Calculated properties

Stillinger-Weber (force field) predicts that Cd₂Zn₄SeTe₅ (space group #156) has a cell volume (Z = 1) of 349.2 Å³ and a volume per atom of 29.10 Å³.

DFT-r2SCAN gives CaCu₃Zn₂V₂O₁₂ (space group #201) a cell volume of 394.0 Å³ and a number of formula units Z of 2.

PET-MAD-S 1.6 (machine-learned potential) gives ScZr2N3 (space group Immm) a cell volume (12 atoms) of 142.1 Å³.

DFT-HSE06 gives Nb₄Co₄SiGe₃ (space group #215) a cell volume of 177.2 Å³, a number of formula units Z of 1 and a volume per atom of 14.77 Å³.

MACE-MPA-0+D3(BJ) (machine-learned potential) gives KSrHfNbO₆ (space group #216) a cell volume (40 atoms) of 542.4 Å³.

r2SCAN+rVV10 gives MgCd₃Te₄ (space group #121) a cell volume of 548.5 Å³ and a number of formula units Z of 2.

PET-OMAD-S+D3(BJ) (machine-learned potential) gives Ga₅P₂As₃ (space group #44) a cell volume of 419.2 Å³ and a number of formula units Z of 2.

DFT-r2SCAN predicts that GaB₂NSb₂ (space group #156) has a cell volume (6 atoms) of 97.37 Å³ and a volume per atom of 16.23 Å³.

SG4 gives SbNbO4 (space group Cmc21) a cell volume of 329.6 Å³, a number of formula units Z of 4 and a volume per atom of 13.73 Å³.

r2SCAN+rVV10 predicts that Cs₂ThUTe₆ (space group #225) has a cell volume of 1713 Å³, a number of atoms in the cell of 40 and a volume per atom of 42.83 Å³.

PET-OMat-S (machine-learned potential) gives PbGe₇ (space group #25) a cell volume of 209.2 Å³, a number of formula units Z of 1 and a volume per atom of 26.15 Å³.

SevenNet-0 (machine-learned potential) gives barium aluminum tantalate (space group #225) a cell volume of 523.6 Å³, a number of formula units Z of 4 and a volume per atom of 13.09 Å³.

DFT-r2SCAN gives PtSnO₄ (space group #10) a cell volume (Z = 1) of 68.94 Å³.

DFT-r2SCAN gives PbSi₃ (space group #42) a cell volume of 411.1 Å³ and a number of formula units Z of 4.

PET-MAD-S 1.6 (machine-learned potential) predicts that Zr₂Ge₂PI (space group #99) has a cell volume of 129.4 Å³ and a number of formula units Z of 1.

DFT-r2SCAN gives NaTe (space group Pbam) a cell volume (8 atoms) of 231.3 Å³.

DFT-r2SCAN predicts that Zn₈TeSe₇ (space group #216) has a cell volume of 1501 Å³ and a number of formula units Z of 4.

PET-OMAD-S (machine-learned potential) gives AlB3P4 (space group P-43m) a cell volume of 109.5 Å³ and a number of atoms in the cell of 8.

optB88-vdW gives Ba₂Rh (space group #186) a cell volume (6 atoms) of 244.4 Å³.

rVV10 gives C₃H₅N₃O₄ (space group #9) a cell volume of 555.7 Å³, a number of formula units Z of 4 and a volume per atom of 9.261 Å³.

rev-vdW-DF2 gives romarchite (stannous oxide) a cell volume of 71.65 Å³, a number of formula units Z of 2 and a volume per atom of 17.91 Å³.

DFT-PBEsol gives cubic BaPbO3 (space group Pm-3m) a cell volume (5 atoms) of 79.10 Å³.

DFT-r2SCAN gives Rb₄TlLa₃O₈ (space group #166) a cell volume (hexagonal axes) of 916.3 Å³, a number of atoms in the cell of 48 and a volume per atom of 19.09 Å³.

DFT-PBEsol predicts that NbPt₃ (space group #221) has a cell volume of 61.68 Å³, a number of atoms in the cell of 4 and a volume per atom of 15.42 Å³.

r2SCAN+rVV10 predicts that CdOI2 (space group Pc) has a cell volume of 1357 Å³ and a number of formula units Z of 12.

PET-OMAD-S (machine-learned potential) gives Ge₂Sb₂STe₄ (space group #8) a cell volume (Z = 2) of 513.8 Å³.

HSE06+D3(BJ) gives AuAsTe (space group Cm) a cell volume (Z = 4) of 272.7 Å³.

WC predicts that MgZnO2 (space group P4/mmm) has a cell volume of 38.46 Å³ and a number of formula units Z of 1.

PET-OMat-S (machine-learned potential) predicts that La₂Cu (space group #166) has a cell volume (hexagonal axes) of 272.1 Å³, a number of atoms in the cell of 9 and a volume per atom of 30.23 Å³.

r2SCAN+rVV10 gives Ca₆RhSb₂ (space group #189) a cell volume (9 atoms) of 261.4 Å³.

DFT-PBEsol gives Pb₂BiTaO₆ (space group #123) a cell volume (10 atoms) of 150.1 Å³.

B3LYP gives BaMgO2 (space group P3121) a cell volume of 208.3 Å³ and a number of formula units Z of 3.